crystal; space group; case; theory; remark; result
Aurivillius-phase Bi2O9SrTa2; #36; vanadium on the Ta site; r²SCAN with HSE06 band edges; further charges may be stable; FWHM at 300 K of the luminescence from hole capture by a centre of charge -1 0.65 eV
Li2O13Ti6; #12; F on the O site, site 4i at 0.16 0 0.9; r²SCAN with HSE06 band edges; further charges may be stable; FWHM at 300 K of the luminescence from hole capture by a centre of charge 0 0.64 eV